{"compound": "NiHf2S4", "space_group": "Cm", "method": "HSE06", "calculated energy band gap [eV]": 0.88}
{"compound": "bcc Ar", "space_group": "Im-3m", "experiment": "Ar (fcc, Fm-3m): band gap 14.2 eV", "method": "MN15", "calculated smallest valence-to-conduction band gap at the same k-point [eV]": 11.24}
{"compound": "CoFe3Y2", "space_group": "R-3m", "method": "r2SCAN", "avg. Im ε_inter for λ from 800 to 2500 nm": 39}
{"compound": "Ca2AgGa", "space_group": "Amm2", "method": "r2SCAN", "electric field gradient (EFG) V_zz at silver nuclei [×10²¹ V/m²]": -13.4, "asymmetry parameter of the electric field gradient at Ag": 0.68, "electric field gradient (EFG) V_zz at gallium nuclei [×10²¹ V/m²]": 7.09, "asymmetry parameter of the electric field gradient at Ga": 0.57, "modulus of the gallium nuclear quadrupole coupling e²Qq/h [MHz]": 29.3, "highest ν_NQR(Ga) [MHz]": 15.4}
{"compound": "CrPS3", "space_group": "Pnma", "method": "r2SCAN+rVV10", "K/G": 1.46, "P-wave velocity V_P [km s⁻¹]": 4.25, "S-wave velocity V_S [km s⁻¹]": 2.54, "mean sound speed [km s⁻¹]": 2.81, "Debye temperature (Θ_D) [K]": 311, "theoretical minimum κ_L [W/(m K)]": 0.72}
{"compound": "AuSrF5", "space_group": "P-1", "method": "PBEsol", "remark": "without LO-TO splitting", "ω_max(Γ) [cm^-1]": 583}
{"compound": "Al7Ag2La2Ca", "space_group": "R-3m", "method": "r2SCAN", "E_f [eV per atom]": -0.43}
{"compound": "xenotime TmPO4", "experiment": "a = 6.829, c = 5.98 Å (xenotime)", "method": "PBE+D3", "length of lattice vector a [Å]": 6.827, "cell parameter along the c axis [Å]": 5.974}
{"compound": "C9H10EuN3O9", "space_group": "P-1", "method": "r2SCAN+rVV10 shifted to the HSE06 gap", "static refractive index n(0)": 1.69, "ε_inf": 2.86, "n(589 nm)": 1.74, "long-wavelength Δn": 0.295, "Δn(589 nm)": 0.329, "direct absorption onset at α = 1 μm⁻¹ [eV]": 2.51}
{"compound": "MnY4OSe6", "space_group": "P63mc", "method": "r2SCAN and PBEsol+U", "peak electromechanical coupling k² of the shear thickness mode [%]": 3.6, "thin-film piezo coefficient e31f (max.) [C/m²]": 0.58, "(e_31,f²/ε)_max [GPa]": 1.6}
{"compound": "AgIrCa2N", "space_group": "P4/mmm", "method": "r2SCAN", "CIE 1976 lightness": 77, "a* coordinate in CIELAB color space": 1, "b* (CIELAB color)": -1, "chroma C*": 1}
{"compound": "RuIrMnTi", "space_group": "F-43m", "method": "HSE06", "calculated energy band gap [eV]": 0.00}